Computed values

With r²SCAN, we obtain for CsVO3 in Pbcm a unit cell volume of 388.2 Å³ and a number of formula units Z of 4.

With HSE, we obtain for Nb3GaO9 in #26 a cell volume of 313.0 Å³ and a number of formula units Z of 2.

With r²SCAN, we obtain for TlAgCs2Cl4F2 in #139 a conventional cell volume (Z = 2) of 527.6 Å³.

With MACE-MPA-0 (machine-learned potential), we obtain for RbTe2O6 in Fd-3m a unit cell volume (Z = 8) of 1171 Å³ and a volume per atom of 16.26 Å³.

Calculations on Rh3K3TeSe5 in #8 with GGA-PBEsol yield a volume of the conventional unit cell (24 atoms) of 554.1 Å³.

With r²SCAN+D3(BJ), we obtain for In2Se5S in P1 a cell volume V of 224.3 Å³ and a number of formula units Z of 1.

With PET-OMat-S (machine-learned potential), we obtain for GdY in P-6m2 a unit-cell volume (2 atoms) of 65.92 Å³ and a volume per atom of 32.96 Å³.

With GGA-PBEsol, we obtain for NiCdMgO3 in #63 a cell volume of 272.4 Å³, a number of formula units Z of 4 and a volume per atom of 11.35 Å³.

With r²SCAN, we obtain for Ni2Mn2LiP12 in #11 a volume of the unit cell (34 atoms) of 477.4 Å³.

With HSEsol, we obtain for CoW2Ti in #44 a cell volume V of 115.7 Å³ and a number of atoms in the cell of 8.

With GGA-PBE, we obtain for Ba2Rh2N3F3 in Fmm2 a unit cell volume of 765.7 Å³, a number of formula units Z of 4 and a volume per atom of 19.14 Å³.

With HSE, we obtain for CuCaPN in #129 a unit cell volume (Z = 2) of 114.8 Å³.

Calculations on Ag3VTe4 in P-43m with PET-OMAD-S+D3(BJ) (machine-learned potential) yield a volume of the conventional unit cell (8 atoms) of 228.1 Å³ and a volume per atom of 28.51 Å³.

With PET-OMAD-S (machine-learned potential), we obtain for magnesium silicon nitride in #160 a conventional cell volume (hexagonal axes) of 130.6 Å³ and a number of formula units Z of 3.

Calculations on AlCuNi2 in #69 with LDA yield a unit cell volume of 173.0 Å³ and a number of atoms in the cell of 16.

With r²SCAN, we obtain for TiHf2O6 in #9 a unit cell volume of 392.8 Å³ and a number of atoms in the cell of 36.

With r²SCAN, we obtain for Zr3CoSn2 in Pnma a cell volume of 501.8 Å³, a number of atoms in the cell of 24 and a volume per atom of 20.91 Å³.

Calculations on demicheleite-(Cl) (bismuth sulfide chloride) in #62 with optB88-vdW yield a cell volume (12 atoms) of 321.9 Å³.

Calculations on SnSi8C in #160 with r²SCAN yield a volume of the conventional unit cell (hexagonal axes, 30 atoms) of 582.8 Å³ and a volume per atom of 19.43 Å³.

Calculations on Co2MoW in #123 with SevenNet-l3i5 (machine-learned potential) yield a unit cell volume of 52.30 Å³ and a number of atoms in the cell of 4.

Calculations on chalcopyrite CuGaTe2 in I-42d with LDA yield a unit cell volume (16 atoms) of 413.2 Å³.

Calculations on Pd2Co in #12 with GGA-PBEsol yield a volume of the unit cell (12 atoms) of 160.9 Å³.

With LDA, we obtain for Hg2Mg3S4Se in #119 a unit cell volume of 471.3 Å³ and a number of formula units Z of 2.

Calculations on Ni12Fe3Mn in #123 with PET-OMat-S (machine-learned potential) yield a cell volume V (16 atoms) of 177.3 Å³.

With MACE-MPA-0+D3(BJ) (machine-learned potential), we obtain for TiO2(B) in C2/m a unit-cell volume of 290.3 Å³ and a number of atoms in the cell of 24.

Calculations on VLiFr2O4 in #36 with r²SCAN+rVV10 yield a conventional cell volume (32 atoms) of 618.6 Å³ and a volume per atom of 19.33 Å³.

With GGA-PBEsol, we obtain for Ti2ZrSc6Mg6 in #69 a unit cell volume (60 atoms) of 1311 Å³.

Calculations on Li3PTe4 in #121 with LDA yield a cell volume V of 436.7 Å³ and a number of atoms in the cell of 16.

With r²SCAN, we obtain for Ca4GeS5 in #79 a volume of the unit cell of 457.9 Å³ and a number of formula units Z of 2.

With SevenNet-l3i5 (machine-learned potential), we obtain for Si7C in #215 a volume of the conventional unit cell of 143.3 Å³, a number of atoms in the cell of 8 and a volume per atom of 17.91 Å³.

Calculations on InB3N4 in #25 with PBE+D3(BJ) yield a conventional cell volume (Z = 1) of 89.35 Å³ and a volume per atom of 11.17 Å³.

Calculations on GeSi2 in #10 with LDA yield a volume of the conventional unit cell of 242.9 Å³, a number of formula units Z of 4 and a volume per atom of 20.24 Å³.